First-principles data

r²SCAN gives Zr₄BN₂ (Cmcm, No. 63) a mean net atomic charge of Zr from Bader analysis of 1.50 e, a mean net atomic charge of B from Bader analysis of -2.09 e and a mean net atomic charge of N from Bader analysis of -1.96 e.